- SnTi3C2Se2 in P3m1, at 6 GPa: SevenNet-0 (machine-learned potential) atomic volume 14.5 Å^3/atom
- tetragonal BeZnTe2 in No. 115: MS0 atomic volume 25.2 Å^3/atom